Calculated properties

At the DFT (r2SCAN) level, Pt12VY3 [P4/mmm] shows an energy above hull of 11 meV/atom, a cohesive energy of 6.24 eV/atom, a states at Fermi level of 0.69 per eV per atom, an unenhanced Sommerfeld coefficient of 25.9 mJ/(mol K²), a density of 16.65 g/cm³ and a formation energy with spin-orbit coupling of -0.877 eV/atom.
According to DFT (r2SCAN), Sn2Cr [Fddd] has an energy above hull of 119 meV/atom, a cohesive energy of 3.22 eV/atom, a states at Fermi level of 0.52 per eV per atom, an unenhanced Sommerfeld coefficient of 3.66 mJ/(mol K²), a density of 7.43 g/cm³ and a formation energy with spin-orbit coupling of 0.122 eV/atom.